DFT results

Calculations on Ba2PdZrO6 [Fm-3m] with r²SCAN yield a rms displacement along one axis at 0 K (Ba) of 0.034 Å, a rms displacement along one axis at 0 K (Pd) of 0.027 Å, a rms displacement along one axis at 0 K (Zr) of 0.031 Å and a rms displacement along one axis at 0 K (O) of 0.058 Å. With SG4, we obtain for orthorhombic LaTaO4 ((100) biaxial strain, ε = +1.5%) an energy relative to the unstrained cell of 3.518 meV/atom and a mean in-plane stress, positive in tension of 3.007 GPa. With r²SCAN, we obtain for Co3 Cu1 W2 [R-3m, #166] (lattice fixed to that of Nb2Co3Cu) a spin polarisation near the Fermi level of -30.66 % and a largest spin moment on one atom of 1.961 μB. Calculations on Ge2 Rh1 Si1 Sr1 [I4mm, #107] with r²SCAN yield an interband ε2 (3 eV) of 14 and an interband ε2 (5 eV) of 7.4. With r²SCAN, we obtain for the (10-11) surface of Bi1 O6 Os1 Ti1 [R3, #146] (remark: perhaps lowered by a distortion) a surface energy of 0.9 J/m2. With r2SCAN+rVV10, we obtain for Ag1 Ba1 La1 Te3 [Cmcm, #63] a highest phonon frequency of 163 cm-1 and a highest longitudinal phonon frequency at gamma of 163 cm-1. Calculations on Cs1 Rb1 Se1 [F-43m, #216] with LDA yield an electron effective mass of 0.30 m_e. Calculations on the (11-1) surface of Mn1 O5 Se2 [C2/c, #15] (terminated by O over Se, from the bulk band edges) with r2SCAN+U yield a surface electron affinity of 2.7 eV. With PBEsol, we obtain for S1 Se2 Te3 Zn6 [Pm, #6] (remark: doubtful) a static dielectric constant of 11. Calculations on Ag3 Cs1 Sm2 Te5 [Cmcm, #63] with r2SCAN+rVV10 yield a rms displacement at 298 K (Sm, a) of 0.106 Å, a rms displacement at 298 K (Sm, b) of 0.118 Å, a rms displacement at 298 K (Sm, c) of 0.105 Å, a rms displacement at 298 K (Te, a) of 0.111 Å, a rms displacement at 298 K (Te, b) of 0.111 Å and a rms displacement at 298 K (Te, c) of 0.108 Å. Calculations on Ge1 Na4 P4 Yb2 [Cc, #9] with r²SCAN yield a nearest neighbours (Ge–P) of 2.32 Å, a nearest neighbours (Na–P) of 2.77 Å and a nearest neighbours (Yb–P) of 2.86 Å. With r2SCAN+rVV10, we obtain for C20 F28 Mg1 N2 [P-1, #2] an electron mass (at 3° from a) of 0.86 m_e, an electron mass (at 15° from b) of 1.1 m_e and an electron mass (at 5° from the normal to the ab plane) of 2.2 m_e. With r²SCAN, we obtain for Ba2 In1 O6 Sb1 [Fm-3m, #225] (for T = 600 K) a median free path (heat carriers) of 3.9 nm, a median speed (heat carriers) of 3.0 km/s and a median lifetime (heat carriers) of 1.9 ps. With r²SCAN, we obtain for KLiPO3F·H2O [P2_1/c, #14] a distance to the next valence band of 0.00 eV. With LDA, we obtain for Li7 Ni3 [C2/m, #12] a density of states within about 0.2 eV of the Fermi level of 0.547 states/eV per atom. With r²SCAN, we obtain for pyrochlore Y2Pt2O7 a bulk over shear modulus of 2.05, a longitudinal sound speed of 6.39 km/s, a transverse sound speed of 3.48 km/s, a mean sound speed of 3.88 km/s, a Debye temperature of 504 K and a minimum lattice thermal conductivity of 1.4 W/(m K). With HSE06, we obtain for Ba3Ga4O9 [P-1] a volume of 17 Å³/atom. With r2SCAN+rVV10, we obtain for Ba1 Ca1 Mg1 P2 [Cmc2_1, #36] (remark: without LO-TO splitting) a highest zone-center phonon of 337 cm-1. With WC, we obtain for Ge2 Mn1 Ni1 Sr1 [I-4m2, #119] ((110) biaxial strain, ε = -1.5%) a density of states within about 0.2 eV of the Fermi level of 0.607 states/eV per atom, a spin polarisation near the Fermi level of 14.99 % and a largest spin moment on one atom of 2.810 μB. Calculations on PN4H8At [P4/nbm] with r²SCAN yield a r2SCAN gap without the coupling of 3.85 eV. With r²SCAN, we obtain for La6PaO12 [R-3] a volume of 17 Å³/atom. With r²SCAN, we obtain for NiC2N4H2 [Pnnm, #58] a highest phonon frequency of 3471 cm-1, a highest longitudinal phonon frequency at gamma of 3471 cm-1, a mean phonon frequency of 848 cm-1, a Debye temperature of the mean phonon frequency of 1626 K, a widest phonon gap of 1151 cm-1 and a zero point energy of 157.7 meV/atom. With r2SCAN+rVV10, we obtain for the fcc Au(111)/rhombohedral KLuS2(0001) interface a shortest distance across of 3.31 Å and an interface dipole of 3.33 eV. With r²SCAN, we obtain for Ni1 Sn1 Te1 [Pca2_1, #29] a resistivity times mean free path along worst axis of 92.0 ×10⁻¹⁶ Ω m².